Calculated properties

Task: estimate the SevenNet-l3i5 (machine-learned potential) result for CuInSe2 (copper indium diselenide) (space group Pmn2_1, orthorhombic).
Answer: unit cell volume (8 atoms) 204.8 Å³

Q: What does DFT (PBEsol) give for Ti3W2Al (space group P4/mmm, tetragonal)?
A: The unit cell volume is 94.26 Å³, the number of formula units Z is 1 and the volume per atom is 15.71 Å³.

Q: What does PET-OMAD-S (machine-learned potential) give for PtCoNi2Si4 (space group Pm, monoclinic)?
A: The unit cell volume is 99.83 Å³ and the number of formula units Z is 1.

Task: estimate the HSE06 hybrid DFT result for PdZn3 (space group I4/mmm).
Answer: unit cell volume 114.3 Å³, number of formula units Z 2 and volume per atom 14.28 Å³

Q: What does MACE-MPA-0 (machine-learned potential) give for Ba2ScBiSn2O9 (space group Cmmm)?
A: The unit cell volume is 427.4 Å³, the number of atoms in the cell is 30 and the volume per atom is 14.25 Å³.

Q: What does DFT (PBE) give for GaAl5As6 (space group Cm, monoclinic)?
A: The unit cell volume is 567.7 Å³ and the number of atoms in the cell is 24.

Q: What does r2SCAN meta-GGA give for ZnBeTe2 (space group P-4m2, tetragonal)?
A: The unit cell volume (Z = 3) is 306.5 Å³.

Q: What does DFT (PBEsol) give for HfZrCo2Ni2Si4 (space group C2/m, monoclinic)?
A: The unit cell volume is 265.2 Å³ and the number of atoms in the cell is 20.

Task: estimate the r2SCAN meta-GGA result for HfTaW2Si2 (space group Fmm2, orthorhombic).
Answer: unit cell volume 374.7 Å³, number of atoms in the cell 24 and volume per atom 15.61 Å³

Q: What does DFT (PBEsol) give for TiAgAl (space group P6_3/mmc, hexagonal)?
A: The unit cell volume is 96.93 Å³ and the number of formula units Z is 2.

Task: estimate the r2SCAN+U result for InVO3 (space group C2).
Answer: unit cell volume (80 atoms) 938.4 Å³

Q: What does SevenNet-0 (machine-learned potential) give for ZnB4In (space group Pmmm, orthorhombic) (remark: doubtful: it relaxed to a cell whose proportions differ from the given one's by over 8%)?
A: The unit cell volume (Z = 1) is 65.17 Å³.

Q: What does PET-OMat-S (machine-learned potential) give for Mg4ZrTaFe2Rh8 (space group I4/mmm, tetragonal)?
A: The unit cell volume is 481.7 Å³, the number of formula units Z is 2 and the volume per atom is 15.05 Å³.

Q: What does r2SCAN+D4 give for 1T-titanium ditelluride?
A: The unit cell volume is 83.07 Å³, the number of atoms in the cell is 3 and the volume per atom is 27.69 Å³.

Task: estimate the HSE06 hybrid DFT result for Cu2TlBSe4 (space group I-4, tetragonal).
Answer: unit cell volume 339.4 Å³ and number of atoms in the cell 16

Q: What does PET-OMAD-S (machine-learned potential) give for Hf6SnSi (space group Pm-3)?
A: The unit cell volume is 160.1 Å³ and the number of formula units Z is 1.

Task: estimate the rVV10 result for SbSe2S3F (space group P1, triclinic).
Answer: unit cell volume 174.0 Å³, number of atoms in the cell 7 and volume per atom 24.86 Å³

Q: What does HSE06 hybrid DFT give for CaCdMgSi2 (space group I-4m2, tetragonal)?
A: The unit cell volume is 213.9 Å³ and the number of formula units Z is 2.

Task: estimate the DFT (PBEsol) result for NbTiO4 (space group P4/mmm).
Answer: unit cell volume 57.80 Å³, number of formula units Z 1 and volume per atom 9.633 Å³

Q: What does MACE-MPA-0 (machine-learned potential) give for Zn3HfSnO7 (space group I4mm, tetragonal)?
A: The unit cell volume is 313.4 Å³ and the number of atoms in the cell is 24.

Task: estimate the r2SCAN+D3 result for La3S4 (space group I-43d).
Answer: unit cell volume (28 atoms) 660.2 Å³

Q: What does r2SCAN meta-GGA give for CrAl (space group Pm-3m, cubic) (remark: not the ground state)?
A: The unit cell volume (2 atoms) is 27.88 Å³.

Q: What does r2SCAN meta-GGA give for Sm2ThAlC (space group P4_2/mmc, tetragonal)?
A: The unit cell volume (10 atoms) is 254.4 Å³.

Task: estimate the DFT (PBEsol) result for LuGa2AlO6 (space group R3, rhombohedral).
Answer: unit cell volume (hexagonal axes) 307.6 Å³, number of atoms in the cell 30 and volume per atom 10.25 Å³

Task: estimate the r2SCAN meta-GGA result for SrCa3Cu (space group Pm-3m).
Answer: unit cell volume 193.9 Å³, number of atoms in the cell 5 and volume per atom 38.77 Å³

Q: What does r2SCAN meta-GGA give for CrVO3 (space group R3c, rhombohedral)?
A: The unit cell volume (hexagonal axes) is 293.9 Å³ and the number of atoms in the cell is 30.

Task: estimate the r2SCAN meta-GGA result for Lu3Pd4 (space group R-3, rhombohedral).
Answer: unit cell volume (hexagonal axes) 810.6 Å³ and number of formula units Z 6

Q: What does MACE-MPA-0 (machine-learned potential) give for SrAu2Al2 (space group I4/mmm, tetragonal)?
A: The unit cell volume (10 atoms) is 219.4 Å³.

Task: estimate the SevenNet-0+D3(BJ) (machine-learned potential) result for Sr2P2O7 (strontium pyrophosphate) (space group C2/m, monoclinic).
Answer: unit cell volume (22 atoms) 325.8 Å³

Q: What does DFT (PBEsol) give for TiCo2Al5 (space group I4/mmm, tetragonal)?
A: The unit cell volume (Z = 2) is 215.6 Å³ and the volume per atom is 13.47 Å³.

Q: What does r2SCAN meta-GGA give for BaSiO3 (barium metasilicate) (space group R-3, rhombohedral)?
A: The unit cell volume (hexagonal axes) is 1514 Å³ and the number of formula units Z is 18.

Q: What does MS-PBEl give for Ba2SrAlO (space group P4/mmm, tetragonal)?
A: The unit cell volume is 159.1 Å³ and the number of atoms in the cell is 5.